tetragonal Cu2BaSe2 (No. 139) / HSE06 / electronic permittivity: 7.82 / refractive index: 2.80 / birefringence: 0.002 / reflectance below the gap: 0.224 / electronic polarisability: 17.8 Å³ per formula unit
triclinic CoMgGe2O6 (No. 2) / HSE06 / electronic permittivity: 3.38 / refractive index: 1.84 / birefringence: 0.040 / reflectance below the gap: 0.087 / electronic polarisability: 11.6 Å³ per formula unit
Hf3ZrO8 (P-1) / r2SCAN / electronic permittivity: 4.62 / ionic permittivity: 13.6 / refractive index: 2.15 / birefringence: 0.086 / reflectance below the gap: 0.133 / electronic polarisability: 18.2 Å³ per formula unit
monoclinic In2S3 (indium sulfide) (No. 9) / r2SCAN and r2SCAN+rVV10 / electronic permittivity: 5.62 / ionic permittivity: 4.36 / refractive index: 2.37 / birefringence: 0.041 / reflectance below the gap: 0.165 / electronic polarisability: 18.7 Å³ per formula unit [experiment: In2S3 (I41/amd): electronic permittivity = 6.5; In2S3 (γ, P-3m1): refractive index = 2.84 (300 K, Sb-doped)]
hexagonal CoLi8O6 (No. 185) / r2SCAN+U and HSE06 / electronic permittivity: 3.26 / ionic permittivity: 4.33 / refractive index: 1.81 / birefringence: 0.000 / reflectance below the gap: 0.083 / electronic polarisability: 14.3 Å³ per formula unit
tetragonal TiCa2O4 (No. 139) / r2SCAN / electronic permittivity: 4.63 / refractive index: 2.15 / birefringence: 0.019 / reflectance below the gap: 0.134 / electronic polarisability: 11.3 Å³ per formula unit / highest polar longitudinal frequency: 824 cm-1
tetragonal ZrCu4Te4 (No. 121) / r2SCAN and r2SCAN+rVV10 / electronic permittivity: 10.4 / ionic permittivity: 0.59 / refractive index: 3.22 / birefringence: 0.047 / reflectance below the gap: 0.276 / electronic polarisability: 39.7 Å³ per formula unit
triclinic V2AgF12 (No. 2) / HSE06 / electronic permittivity: 2.77 / refractive index: 1.66 / birefringence: 0.119 / reflectance below the gap: 0.062 / electronic polarisability: 17.0 Å³ per formula unit
monoclinic IrSiS (No. 4) / HSE06 / electronic permittivity: 12.8 / refractive index: 3.58 / birefringence: 0.075 / reflectance below the gap: 0.317 / electronic polarisability: 9.02 Å³ per formula unit
rhombohedral InS (indium monosulfide) (No. 166) / r2SCAN and r2SCAN+rVV10 / electronic permittivity: 6.17 / ionic permittivity: 2.56 / refractive index: 2.48 / birefringence: 0.104 / reflectance below the gap: 0.181 / electronic polarisability: 7.99 Å³ per formula unit
tetragonal MgBiO2F (No. 99) / HSE06 / electronic permittivity: 3.64 / refractive index: 1.91 / birefringence: 0.270 / reflectance below the gap: 0.098 / electronic polarisability: 7.95 Å³ per formula unit
Ta2O3(SeO3)2 (C2/m) / r2SCAN / electronic permittivity: 3.89
orthorhombic MoCa3N4 (No. 31) / HSE06 / electronic permittivity: 4.70 / refractive index: 2.17 / birefringence: 0.044 / reflectance below the gap: 0.136 / electronic polarisability: 17.2 Å³ per formula unit
monoclinic PtMnS4 (No. 12) / HSE06 / electronic permittivity: 13.3 / refractive index: 3.65 / birefringence: 1.431 / reflectance below the gap: 0.325 / electronic polarisability: 21.7 Å³ per formula unit
ilmenite-type zinc metastannate / r2SCAN / electronic permittivity: 4.26 / ionic permittivity: 9.52 / refractive index: 2.06 / birefringence: 0.071 / reflectance below the gap: 0.120 / electronic polarisability: 7.08 Å³ per formula unit
cubic Cu7YO12 (No. 204) / r2SCAN and PBEsol+U / electronic permittivity: 40.1 / ionic permittivity: 7.62 / refractive index: 6.33 / birefringence: 0.000 / reflectance below the gap: 0.529 / electronic polarisability: 41.8 Å³ per formula unit
monoclinic Sr3P3N7 (No. 13) / r2SCAN / electronic permittivity: 4.26 / ionic permittivity: 8.38 / refractive index: 2.06 / birefringence: 0.077 / reflectance below the gap: 0.121 / electronic polarisability: 21.9 Å³ per formula unit
Cs2SiP2 (Ibam) / HSE06 / electronic permittivity: 5.05 / refractive index: 2.25 / birefringence: 0.410 / reflectance below the gap: 0.148 / electronic polarisability: 22.2 Å³ per formula unit
Cs3NpO4(OH)2·3H2O (C2/c) / r2SCAN / electronic permittivity: 2.73 / ionic permittivity: 4.61 / refractive index: 1.65 / birefringence: 0.073 / reflectance below the gap: 0.060 / electronic polarisability: 25.3 Å³ per formula unit
AlAs3O9 (Cc) / HSE06 / electronic permittivity: 2.85 / refractive index: 1.69 / birefringence: 0.017 / reflectance below the gap: 0.066 / electronic polarisability: 15.4 Å³ per formula unit
monoclinic BiYSe3 (No. 11) / r2SCAN and r2SCAN+rVV10 / electronic permittivity: 8.72 / ionic permittivity: 18.8 / refractive index: 2.95 / birefringence: 0.561 / reflectance below the gap: 0.244 / electronic polarisability: 25.7 Å³ per formula unit
orthorhombic MgB2C2 (No. 58) / HSE06 / electronic permittivity: 7.31 / refractive index: 2.70 / birefringence: 0.584 / reflectance below the gap: 0.212 / electronic polarisability: 7.44 Å³ per formula unit
LuCuO3 (Pnma) / HSE06 / electronic permittivity: 6.29 / refractive index: 2.51 / birefringence: 0.381 / reflectance below the gap: 0.185 / electronic polarisability: 8.24 Å³ per formula unit
hexagonal strontium aluminate (No. 173) / r2SCAN / electronic permittivity: 2.75 / ionic permittivity: 7.36 / refractive index: 1.66 / birefringence: 0.011 / reflectance below the gap: 0.062 / electronic polarisability: 8.47 Å³ per formula unit [experiment: SrAl2O4 (P21): refractive index = 1.649 (at 589 nm, least principal value)]
monoclinic ErSeO3F (No. 14) / r2SCAN / electronic permittivity: 3.42 / ionic permittivity: 6.99 / refractive index: 1.85 / birefringence: 0.149 / reflectance below the gap: 0.089 / electronic polarisability: 8.37 Å³ per formula unit
tetragonal In2TeSe4 (No. 87) / r2SCAN and r2SCAN+rVV10 / electronic permittivity: 9.07 / ionic permittivity: 9.41 / refractive index: 3.01 / birefringence: 0.472 / reflectance below the gap: 0.252 / electronic polarisability: 34.7 Å³ per formula unit
orthorhombic GaVO4 (gallium vanadate) (No. 63) / HSE06 / electronic permittivity: 3.92 / refractive index: 1.98 / birefringence: 0.069 / reflectance below the gap: 0.108 / electronic polarisability: 8.10 Å³ per formula unit
hexagonal WTe2 (tungsten ditelluride) (No. 194) / HSE06+D3 / electronic permittivity: 15.36 / lowest optical vibration at Γ: 35 cm⁻¹ / highest vibration at Γ, with the longitudinal shift: 264 cm⁻¹
tetragonal Cu2S (copper(I) sulfide) (No. 96) / HSE06 / electronic permittivity: 8.95 / refractive index: 2.99 / birefringence: 0.074 / reflectance below the gap: 0.249 / electronic polarisability: 7.57 Å³ per formula unit
cubic thallium iodide / r2SCAN and r2SCAN+rVV10 / electronic permittivity: 6.47 / ionic permittivity: 34.2 / refractive index: 2.54 / birefringence: 0.000 / reflectance below the gap: 0.190 / electronic polarisability: 11.3 Å³ per formula unit [experiment: refractive index = 2.78 (CsCl type, at 589 nm, approximate); TlI (Cmcm): electronic permittivity = 7.7 (square of refractive index, labelled sodium D line)]
monoclinic Ta2Sm2O7Cl2 (No. 12) / HSE06 / electronic permittivity: 4.26 / refractive index: 2.07 / birefringence: 0.058 / reflectance below the gap: 0.121 / electronic polarisability: 23.4 Å³ per formula unit
rhombohedral SnSc2NiO6 (No. 146) / r2SCAN+U and HSE06 / electronic permittivity: 4.10 / ionic permittivity: 9.47 / refractive index: 2.02 / birefringence: 0.039 / reflectance below the gap: 0.115 / electronic polarisability: 13.9 Å³ per formula unit